First-principles data

1. orthorhombic Ag3Cl3F (Cmcm, No. 63): r2SCAN+rVV10 unit-cell volume (28 atoms) 573.7 Å³
2. hexagonal LaZnSn (P63/mmc, No. 194): r2SCAN meta-GGA cell volume V (Z = 4) 315.5 Å³, volume per atom 26.29 Å³